r²SCAN+rVV10 run on PbMo₂O₅(SeO₃)₂ [P-1] finished: electrons per atom (filled shells, Se 4p) = 2.1, band centre from the valence band top (filled shells, Se 4p) = -5.02 eV, electrons per atom (filled shells, O 2p) = 4.8, band centre from the valence band top (filled shells, O 2p) = -2.92 eV
DFT-r2SCAN run on Zr₂AgIn₂ [C2/m] finished: electrons per atom (filled shells, Zr 4d) = 3.1, band centre from the Fermi level (filled shells, Zr 4d) = -1.47 eV, electrons per atom (filled shells, Ag 4d) = 9.7, band centre from the Fermi level (filled shells, Ag 4d) = -5.27 eV, electrons per atom (filled shells, In 5s) = 1.1, band centre from the Fermi level (filled shells, In 5s) = -5.98 eV
r²SCAN+U run on ScSnMoO₆ [P4₂nm] finished: electrons per atom (filled shells, Sc 3d) = 1.1, band centre from the valence band top (filled shells, Sc 3d) = -3.41 eV, electrons per atom (filled shells, Sn 5s) = 0.6, band centre from the valence band top (filled shells, Sn 5s) = -6.97 eV, electrons per atom (filled shells, Sn 5p) = 0.8, band centre from the valence band top (filled shells, Sn 5p) = -4.69 eV
r²SCAN+U run on Tl4MgNi4O12 [P1] finished: electrons per atom (filled shells, O 2p) = 5.0, band centre from the valence band top (filled shells, O 2p) = -2.73 eV
r²SCAN+rVV10 run on Rb₄La₃PuSe₈ [R-3m] finished: electrons per atom (filled shells, Rb 4p) = 6.0, band centre from the valence band top (filled shells, Rb 4p) = -11.08 eV, electrons per atom (filled shells, La 5d) = 1.7, electrons per atom (filled shells, La 4f) = 0.2, band centre from the valence band top (filled shells, La 4f) = -1.56 eV, electrons per atom (filled shells, Pu 6d) = 2.0
DFT-r2SCAN run on NbPt4Zn3 [P4/mmm] finished: electrons per atom (filled shells, Nb 4d) = 4.2, band centre from the Fermi level (filled shells, Nb 4d) = -2.77 eV, electrons per atom (filled shells, Pt 5d) = 9.2, band centre from the Fermi level (filled shells, Pt 5d) = -3.69 eV, electrons per atom (filled shells, Zn 3d) = 10, band centre from the Fermi level (filled shells, Zn 3d) = -7.50 eV
DFT-r2SCAN run on La₃CrIn₃Ge₂ [P-62m] finished: electrons per atom (filled shells, Ge 4p) = 2.8, band centre from the Fermi level (filled shells, Ge 4p) = -2.22 eV
DFT-r2SCAN run on Hf₂CrB₂ [P4/mbm] finished: electrons per atom (filled shells, Hf 5d) = 3.0, band centre from the Fermi level (filled shells, Hf 5d) = -2.81 eV, electrons per atom (filled shells, Cr 3d) = 5.0, band centre from the Fermi level (filled shells, Cr 3d) = -2.04 eV, electrons per atom (filled shells, B 2p) = 2.6, band centre from the Fermi level (filled shells, B 2p) = -3.09 eV
r²SCAN+rVV10 run on Cs₃Bi₂PuTe₆ [C2/m] finished: electrons per atom (filled shells, Pu 5f) = 5.3, band centre from the valence band top (filled shells, Pu 5f) = -0.55 eV, electrons per atom (filled shells, Te 5s) = 1.8, band centre from the valence band top (filled shells, Te 5s) = -10.19 eV, electrons per atom (filled shells, Te 5p) = 4.7, band centre from the valence band top (filled shells, Te 5p) = -1.65 eV
DFT-r2SCAN run on ordered CaGa₂.₅Al₁.₅ [P-4m2] finished: electrons per atom (filled shells, Ga 4s) = 1.1, band centre from the Fermi level (filled shells, Ga 4s) = -6.81 eV, electrons per atom (filled shells, Ga 4p) = 2.3, band centre from the Fermi level (filled shells, Ga 4p) = -3.67 eV, electrons per atom (filled shells, Al 3p) = 2.4, band centre from the Fermi level (filled shells, Al 3p) = -3.49 eV
DFT-r2SCAN run on Cu12Ge3Si [P4/mmm] finished: electrons per atom (filled shells, Cu 3d) = 9.7, band centre from the Fermi level (filled shells, Cu 3d) = -3.50 eV, electrons per atom (filled shells, Ge 4s) = 1.6, band centre from the Fermi level (filled shells, Ge 4s) = -9.11 eV, electrons per atom (filled shells, Ge 4p) = 3.4, band centre from the Fermi level (filled shells, Ge 4p) = -4.30 eV
DFT-r2SCAN run on CsRb₂GaO₃ [C2/m] finished: electrons per atom (filled shells, Ga 4p) = 0.8, band centre from the valence band top (filled shells, Ga 4p) = -2.11 eV, electrons per atom (filled shells, O 2p) = 5.2, band centre from the valence band top (filled shells, O 2p) = -0.96 eV
DFT-r2SCAN run on Ta₅Nb₄In₂ [C2/m] finished: electrons per atom (filled shells, In 5p) = 2.4, band centre from the Fermi level (filled shells, In 5p) = -2.75 eV
DFT-r2SCAN run on La₂RhZn₂ [C2/m] finished: electrons per atom (filled shells, La 5d) = 2.4, band centre from the Fermi level (filled shells, La 5d) = -1.93 eV, electrons per atom (filled shells, La 4f) = 0.2, band centre from the Fermi level (filled shells, La 4f) = -1.71 eV, electrons per atom (filled shells, Rh 4d) = 8.5, band centre from the Fermi level (filled shells, Rh 4d) = -2.51 eV
r²SCAN+rVV10 run on BaLaS2F [P4/nmm] finished: electrons per atom (filled shells, Ba 5p) = 5.9, band centre from the valence band top (filled shells, Ba 5p) = -10.65 eV, electrons per atom (filled shells, La 5d) = 1.7, band centre from the valence band top (filled shells, La 5d) = -2.54 eV, electrons per atom (filled shells, La 4f) = 0.2, band centre from the valence band top (filled shells, La 4f) = -1.13 eV
DFT-r2SCAN run on HfCuAgZn [F-43m] finished: electrons per atom (filled shells, Zn 3d) = 10, band centre from the Fermi level (filled shells, Zn 3d) = -7.31 eV
DFT-r2SCAN run on SrPdGa₃ [I4mm] finished: electrons per atom (filled shells, Pd 4d) = 9.3, band centre from the Fermi level (filled shells, Pd 4d) = -3.38 eV, electrons per atom (filled shells, Ga 4s) = 1.2, band centre from the Fermi level (filled shells, Ga 4s) = -6.19 eV, electrons per atom (filled shells, Ga 4p) = 2.2, band centre from the Fermi level (filled shells, Ga 4p) = -2.89 eV
r²SCAN+rVV10 run on K₃Ag₂Cl₇ [I4/mmm] finished: electrons per atom (filled shells, K 3p) = 6.0, band centre from the Fermi level (filled shells, K 3p) = -12.58 eV, electrons per atom (filled shells, Ag 4d) = 9.5, band centre from the Fermi level (filled shells, Ag 4d) = -3.71 eV, electrons per atom (filled shells, Cl 3p) = 5.6, band centre from the Fermi level (filled shells, Cl 3p) = -2.40 eV
DFT-r2SCAN run on Hf₃Ni₄Sb₂As₂ [I-42m] finished: electrons per atom (filled shells, Sb 5p) = 3.7, band centre from the valence band top (filled shells, Sb 5p) = -3.67 eV, electrons per atom (filled shells, As 4s) = 1.6, band centre from the valence band top (filled shells, As 4s) = -11.21 eV, electrons per atom (filled shells, As 4p) = 3.9, band centre from the valence band top (filled shells, As 4p) = -3.23 eV
DFT-r2SCAN run on Er₄Co₃Ga₁₆ [P4/mmm] finished: electrons per atom (filled shells, Ga 4p) = 2.1, band centre from the Fermi level (filled shells, Ga 4p) = -3.64 eV
r²SCAN+rVV10 run on Na2PaPo3 [C2/m] finished: electrons per atom (filled shells, Pa 6d) = 2.4, band centre from the valence band top (filled shells, Pa 6d) = -3.07 eV, electrons per atom (filled shells, Pa 5f) = 1.8, band centre from the valence band top (filled shells, Pa 5f) = -0.53 eV, electrons per atom (filled shells, Po 6p) = 4.6, band centre from the valence band top (filled shells, Po 6p) = -2.08 eV
DFT-r2SCAN run on BaSrAgGe₃ [Fmmm] finished: electrons per atom (filled shells, Ge 4p) = 3.4, band centre from the Fermi level (filled shells, Ge 4p) = -2.76 eV
DFT-r2SCAN run on CsTc(PO₄)₂ [R-3] finished: electrons per atom (filled shells, O 2p) = 5.0, band centre from the Fermi level (filled shells, O 2p) = -3.81 eV
r²SCAN+rVV10 run on C₁₁H₂₁N₂O₅P [P2₁] finished: electrons per atom (filled shells, O 2p) = 4.6, band centre from the valence band top (filled shells, O 2p) = -3.71 eV, electrons per atom (filled shells, N 2p) = 3.5, band centre from the valence band top (filled shells, N 2p) = -4.72 eV
DFT-r2SCAN run on Cu₃Ti₃NbO₁₂ [R-3] finished: electrons per atom (filled shells, O 2p) = 4.9, band centre from the Fermi level (filled shells, O 2p) = -3.45 eV
r²SCAN+rVV10 run on C11H9N3O2 [P21] finished: electrons per atom (filled shells, C 2p) = 2.6, band centre from the valence band top (filled shells, C 2p) = -5.17 eV, electrons per atom (filled shells, H 1s) = 0.6, band centre from the valence band top (filled shells, H 1s) = -6.62 eV, electrons per atom (filled shells, O 2p) = 4.6, band centre from the valence band top (filled shells, O 2p) = -3.66 eV
DFT-r2SCAN run on AgAl₃(BO₃)₄ [R32] finished: electrons per atom (filled shells, Ag 4d) = 9.4, band centre from the Fermi level (filled shells, Ag 4d) = -2.74 eV, electrons per atom (filled shells, Al 3p) = 0.7, band centre from the Fermi level (filled shells, Al 3p) = -4.77 eV, electrons per atom (filled shells, B 2p) = 1.0, band centre from the Fermi level (filled shells, B 2p) = -4.91 eV
DFT-r2SCAN run on Sc7In3 [Immm] finished: electrons per atom (filled shells, Sc 3d) = 1.8, band centre from the Fermi level (filled shells, Sc 3d) = -1.16 eV, electrons per atom (filled shells, In 5s) = 1.3, band centre from the Fermi level (filled shells, In 5s) = -5.88 eV, electrons per atom (filled shells, In 5p) = 2.9, band centre from the Fermi level (filled shells, In 5p) = -1.89 eV
DFT-r2SCAN run on SrRhAs [I4₁md] finished: electrons per atom (filled shells, Rh 4d) = 8.6, band centre from the Fermi level (filled shells, Rh 4d) = -2.19 eV, electrons per atom (filled shells, As 4s) = 1.7, band centre from the Fermi level (filled shells, As 4s) = -11.24 eV, electrons per atom (filled shells, As 4p) = 4.0, band centre from the Fermi level (filled shells, As 4p) = -3.31 eV
DFT-r2SCAN run on Ag₂GeF₆ [P2₁/c] finished: electrons per atom (filled shells, F 2p) = 5.6, band centre from the valence band top (filled shells, F 2p) = -4.03 eV
DFT-r2SCAN run on Pd4Pt2Ga [P1] finished: electrons per atom (filled shells, Ga 4p) = 2.0, band centre from the Fermi level (filled shells, Ga 4p) = -4.11 eV
DFT-r2SCAN run on DyNi₁₂B₆ [R-3m] finished: electrons per atom (filled shells, Dy 5d) = 2.0, band centre from the Fermi level (filled shells, Dy 5d) = -3.23 eV, electrons per atom (filled shells, Ni 3d) = 8.8, band centre from the Fermi level (filled shells, Ni 3d) = -2.53 eV, electrons per atom (filled shells, B 2p) = 2.7, band centre from the Fermi level (filled shells, B 2p) = -4.72 eV